Computed values

1. monoclinic YMnInTe3 [No. 11]: DFT-HSE06 calculated direct gap Eg^dir 1.58 eV, calculated band-gap energy (incl. SOC) 1.10 eV
2. Rh(111)/Ta2O5(100) interface: r2SCAN+rVV10 (remark: this method failed a lab check: a work of adhesion's change between two substrates) W_sep 1.26 J m⁻², work of adhesion (lesser of the work of separation and twice the metal surface energy) 1.26 J m⁻², Young contact angle θY 122 °
3. hexagonal InNb4S8 [No. 194]: DFT-r2SCAN average net Bader charge per In atom 1.42 e, average net Bader charge per Nb atom 1.59 e, average net Bader charge per S atom -0.97 e
4. Rb3AgNp2O9 [P-3m1]: r2SCAN shifted to the HSE06 gap + SOC RI (long-wavelength limit) 2.26, optical dielectric constant 5.12, n at 589 nm 2.58, long-wavelength Δn 0.047, 589 nm birefringence 0.226, direct-transition absorption onset at α = 1 × 10⁴ cm⁻¹ 1.97 eV
5. monoclinic PuVBr6 [No. 12]: r2SCAN+U+rVV10 NN V–Br separation 2.59 Å, NN Pu–Br separation 2.77 Å
6. AlGaAs2(001) [zincblende (100)] with an InGaN2(100) [wurtzite (11-20)] overlayer: r2SCAN+rVV10 W_sep 1.74 J m⁻², shortest nearest-neighbor distance across the interface 1.91 Å, interface dipole barrier -0.184 eV
7. double perovskite Ba2LuIrO6, (111) facet, a half-occupied layer of Lu termination above BaO3: DFT-r2SCAN E_vac − EF 1.79 eV
8. trigonal TiNbMo [No. 156]: DFT-r2SCAN intrinsic resistivity at 300 K 30.0 μΩ cm
9. monoclinic BaAg2SnSe2S2 [No. 5]: r2SCAN + SOC (remark: The undoped crystal's own electrons and holes change the coefficient by 10 μV/K or more up to 10¹⁸ per cm³ at 900 K, and the second set's often at heavier doping and lower temperature too. Those values hang on the gap, and on giving electrons and holes the same relaxation time. r2SCAN usually makes a gap too narrow. HSE06 gives these bands a gap of 1.10 eV) electrical conductivity divided by relaxation time (undoped, third-best conducting axis, 300 K) 5.9e-06 ×10¹⁸ per Ω m s, electrical conductivity divided by relaxation time (undoped, third-best conducting axis, 600 K) 0.0049 ×10¹⁸ per Ω m s, electrical conductivity divided by relaxation time (undoped, third-best conducting axis, 900 K) 0.060 ×10¹⁸ per Ω m s
10. hexagonal LaPt6B2 [No. 191]: DFT-r2SCAN wavelength at the reflectance minimum 660 nm, dip reflectivity R_dip 44 %
11. tetragonal ordered In0.5Al0.5Bi [No. 122], (110) facet, 7.0 Å thick film: sX-LDA surface electron affinity 4.41 eV
12. orthorhombic Ba2Ta2O7 [No. 74]: DFT-r2SCAN K/μ 1.77, longitudinal speed of sound 5.99 km/s, sound velocity vT (shear mode) 3.40 km/s, mean acoustic wave velocity 3.78 km/s, ΘD 458 K, amorphous limit of the lattice thermal conductivity 1.2 W/mK